| formula | symmetry | case | theory | remark | result |
|---|---|---|---|---|---|
| In4Ag2La3(010) | No. 12 | top layer In4Ag2La3, then In4Ag2La3 | DFT-r2SCAN | - | surface formation energy 1.04 J m-2 |
| HgCdTe2 | P3m1 | - | DFT-HSE06 | - | calculated VBM–CBM gap 0.56 eV |
| In3CuBa | No. 107 | - | DFT-r2SCAN | - | unscreened intraband plasma energy 5.35 eV; lowest of the three principal unscreened plasma energies 4.82 eV; lowest plasmon frequency 10.73 eV; −ε_1/ε_2 at 633 nm 0.37; fraction of incident sunlight absorbed by an opaque specimen 38 %; daylight transmittance of a 10 nm film 28 % |
| C11H9F2NO3 | No. 4 | - | r2SCAN+rVV10 | - | rigidity modulus 5.2 GPa; Young's modulus 13.9 GPa; Poisson's ratio ν 0.34; ρ_calc 1.63 g cm⁻³; K 13.9 GPa; universal elastic anisotropy index 1.8 |
| Si2Te2I | No. 2 | isolated sheet, 1-layer-thick film | PBEsol+D3(BJ) | - | calculated E_g^dir 1.883 eV |
| ScTe5 | No. 8 | - | r2SCAN+rVV10 | - | mean interband ε″ (800–2500 nm) 11 |
| U3PbRb2S8 | No. 160 | - | r2SCAN+rVV10 | - | U–S nearest-neighbor distance 2.63 Å; Pb–S nearest-neighbor distance 2.71 Å; Rb–S nearest-neighbor distance 3.14 Å |
| CaF2 | No. 225 | O(F)–O(F) center | DFT-HSE06 | shallow levels aren't counted | most positive stable charge state 2 e; most negative thermodynamically stable charge state -2 e |